Computed values

Task: estimate the DFT (r2SCAN) result for orthorhombic Pr₃Cu₄Sn₄ in Immm, orthorhombic.
Answer: formation enthalpy -0.6 eV atom⁻¹

Task: estimate the DFT (PBEsol) result for RuInSe4 in P21/c.
Answer: formation enthalpy -0.3 eV atom⁻¹

Task: estimate the r2SCAN+rVV10 result for tetragonal Ba₂AuSb in P4/mmm, tetragonal.
Answer: formation enthalpy -1.0 eV atom⁻¹

Task: estimate the DFT (r2SCAN) result for tetragonal lithium nitride hydride (Li₄NH) in I4₁/a, tetragonal.
Answer: formation enthalpy -0.5 eV atom⁻¹

Q: What does DFT (r2SCAN) give for rhombohedral PdCrO₂ in R3̄m, rhombohedral?
A: The formation enthalpy is -1.7 eV atom⁻¹.

Task: estimate the r2SCAN+U+rVV10 result for rhombohedral Rb₄MnBr₆ in R3̄c, rhombohedral.
Answer: formation enthalpy -1.8 eV atom⁻¹

Task: estimate the DFT (r2SCAN) result for tetragonal Mn₄Pt₁₅Al in P4/mmm, tetragonal.
Answer: formation enthalpy -0.6 eV atom⁻¹

Task: estimate the r2SCAN+rVV10 result for monoclinic C₁₆H₁₄CuN₈ in P2₁/c, monoclinic.
Answer: formation enthalpy 0.0 eV atom⁻¹

Q: What does DFT (r2SCAN) give for tetragonal Ca₂CuIn in I4/mmm, tetragonal?
A: The formation enthalpy is -0.2 eV atom⁻¹.

Q: What does r2SCAN+U give for Fe2(SO4)3 in P21/c?
A: The formation enthalpy is -1.6 eV atom⁻¹.
In the lab, it shows a formation enthalpy of -2585.2 kJ/mol (monoclinic, 298.15 K, acid solution calorimetry).

Task: estimate the DFT (r2SCAN) result for monoclinic Mg₂Hg₂IO₆ in C2/m, monoclinic.
Answer: formation enthalpy -1.3 eV atom⁻¹

Q: What does r2SCAN+rVV10 give for triclinic C₁₃H₁₉NO₃ in P1̄, triclinic?
A: The formation enthalpy is -0.3 eV atom⁻¹.